{"formula": "orthorhombic Li3CaF5", "sg": "Immm", "xc": "r²SCAN", "compression modulus [GPa]": 73}
{"formula": "rhombohedral Li2CrVO4", "sg": "R-3m", "xc": "r2SCAN+U", "volume [A^3/atom]": 8.8}